Computed values

intermetallic LuPb2 (Immm)
functional: DFT (r2SCAN)
total magnetic moment: 0.00 μB/formula unit

intermetallic SmAgPb (P6_3mc)
functional: PBEsol+SOC
remark: other calculations of this phase find no net moment
total magnetic moment: 5.68 μB/formula unit

MgLi2SiTe4 (I-42m)
functional: r2SCAN+rVV10
total magnetic moment: 0.00 μB/formula unit

vanadium fluorophosphate (C2/c)
functional: r2SCAN+U
remark: the magnetic order is undecided
total magnetic moment: 1.00 μB/formula unit

intermetallic Zr3V (Fm-3m)
functional: WC
remark: another spin order may be lower
total magnetic moment: 1.79 μB/formula unit

MnBiSe2I (C2/m)
functional: r2SCAN+rVV10
total magnetic moment: 0.00 μB/formula unit

intermetallic Co4Cu (I4/m)
functional: DFT (r2SCAN)
total magnetic moment: 7.33 μB/formula unit

BeMnS2 (I-42d)
functional: WC
total magnetic moment: 0.00 μB/formula unit

thulium osmium telluride (Tm5OsTe4) (I4/mmm)
functional: r2SCAN+rVV10
remark: 4f moments left out; the magnetic order is undecided
total magnetic moment: 0.12 μB/formula unit

intermetallic SrPtSn3 (I4mm)
functional: DFT (r2SCAN)
total magnetic moment: 0.00 μB/formula unit

uranium monosilicide (Imma)
functional: DFT (PBE)
total magnetic moment: 0.00 μB/formula unit

BaSr3Cu8B8O24 (P222)
functional: r2SCAN+U
total magnetic moment: 0.00 μB/formula unit

intermetallic V5Mn2Zn3 (C2/m)
functional: DFT (r2SCAN)
remark: the magnetic order is undecided
total magnetic moment: 0.00 μB/formula unit

LaMo6Se4S4 (P1)
functional: r2SCAN+rVV10
total magnetic moment: 0.00 μB/formula unit

FeSeO4 (Cmcm)
functional: r2SCAN+U
total magnetic moment: 0.00 μB/formula unit

Cr2NiBe2 (I4/mmm)
functional: DFT (r2SCAN)
total magnetic moment: 0.00 μB/formula unit

HfGe3 (Cmcm)
functional: DFT (r2SCAN)
total magnetic moment: 0.00 μB/formula unit

cubic Heusler GaMn3
functional: DFT (PBEsol)
remark: not the ground state
total magnetic moment: 2.95 μB/formula unit

intermetallic Mn2HgCd (I4/mmm)
functional: DFT (r2SCAN)
total magnetic moment: 0.00 μB/formula unit

sodium metaborate (I-42d)
functional: DFT (r2SCAN)
total magnetic moment: 0.00 μB/formula unit

intermetallic Fe2Pt2Ni3 (C2/m)
functional: hybrid DFT (HSE06)
remark: doubtful: the run may have ended in a false, metastable or unconverged electronic or spin state
total magnetic moment: 9.65 μB/formula unit

La3NbO7 (Pnma)
functional: hybrid DFT (HSE06)
total magnetic moment: 0.00 μB/formula unit

niobium oxide (Nb4O5) (P4_2/nmc)
functional: DFT (PBEsol)
total magnetic moment: 0.00 μB/formula unit

La3Ni3Bi (P63/m)
functional: r2SCAN+rVV10
total magnetic moment: 0.00 μB/formula unit